Calculated properties

AgBSe2 in I-42d was studied in DFT-r2SCAN (remark: signs depend on the cell's orientation), where its optical-phonon contribution to the Pockels tensor element r41 equals -1.12 pm/V and its optical-phonon contribution to the Pockels tensor element r63 equals -0.10 pm/V.

Fm-3m NaI(100) on F-43m AlP(100), lattice match 2 was studied in r2SCAN+rVV10, where its shortest interatomic distance across the interface equals 2.72 Å.

Conduction electrons in monoclinic Ag2HgSiTe3Se in Cm was studied in HSE06 + SOC, where its thermoelectric power at 300 K and a carrier density of 1e+18 cm⁻³ equals -293 uV/K, its thermoelectric power at 300 K and a carrier density of 1e+19 cm⁻³ equals -144 uV/K and its thermoelectric power at 300 K and a carrier density of 1e+20 cm⁻³ equals -70 uV/K.

A pair made of an aluminum dopant on a tin site and a nitrogen dopant on an oxygen site in cassiterite (stannic oxide) was studied in DFT-HSE06 (remark: the host may rearrange around Al_Sn–N_O(0)), where its metastable ε(+/0) − Ev equals 1.88 eV, its metastable Ec − ε(+/0) equals 0.96 eV, its metastable ε(0/−) − Ev equals 1.29 eV and its metastable Ec − ε(0/−) equals 1.55 eV.

Within DFT-r2SCAN, a (11-20)-oriented surface of rhombohedral SrLaScSiO6 in R3 is found to have a specific surface energy of 1.35 J m-2.

orthorhombic CoGaNbS4 in Pnnm was studied in r2SCAN+rVV10, where its magnetic moment per atom equals 0.00 Bohr magnetons per atom.

tetragonal lithium aluminum disulfide (LiAlS2) in I-42d was studied in PET-OMAD-S (machine-learned potential) (remark: without LO-TO splitting), where its ω_max(Γ) equals 430 cm^-1.

Pnma GeS(100) on Pbcm PbO(100) was studied in r2SCAN+rVV10 with HSE06 band edges, where its valence band offset Ev(GeS) − Ev(PbO) equals 0.50 eV and its conduction band offset Ec(GeS) − Ec(PbO) equals -0.72 eV.

Experimentally, PbO2 (plattnerite, P42/mnm) has a formation enthalpy of -0.9584 eV/atom (298.15 K). pyrite-type PbO2 in Pa-3 was studied in OFR2 (remark: doubtful: it includes the strain energy of another functional's geometry), where its ΔEf equals -0.92 eV/atom.

Within r2SCAN+rVV10, P-6m2 NbN(10-11) on R-3m Bi2Te3(0001) is found to have a shortest interatomic distance across the interface of 2.78 Å.

Within DFT-r2SCAN, monoclinic Zr5O2N5 in C2/m is found to have an incompressibility of 239 GPa.

Within r2SCAN+rVV10, monoclinic Cs3Ca2NpSe6 in C2/m is found to have an EFG Vzz (Ca) of 0.73 ×10²¹ V/m², a Ca-site field-gradient asymmetry parameter of 0.27, an abs(CQ) for Ca of 0.721 MHz and a frequency of the uppermost Ca NQR line of 0.153 MHz.